| crystal | space group | case | theory | remark | result |
|---|---|---|---|---|---|
| tetragonal SrGa4(103)/orthorhombic AlInN2(110) [wurtzite (10-10)] junction | - | - | r2SCAN+rVV10 | this method failed a lab check: work of separation | work of separation 1.64 J/m² |
| YNi4SnAl2 | R-3m, rhombohedral | - | r2SCAN meta-GGA | - | density 6.618 g/cm³; mean distance to the nearest neighbour 2.493 Å; lattice constant a 4.064 Å; lattice constant c 26.12 Å; mean distance from the Sn site to its 8 nearest neighbours 2.654 Å |
| hexagonal YGa2(10-11)/tetragonal Pd4S(100) junction | - | - | r2SCAN+rVV10 | - | work of separation 3.52 J/m²; shortest distance across 2.38 Å; contact potential -0.72 eV |
| CsSrAsSe4 | P2_12_12_1, orthorhombic | (0 1 1) facet | r2SCAN+rVV10 | - | surface energy 0.3 J/m² |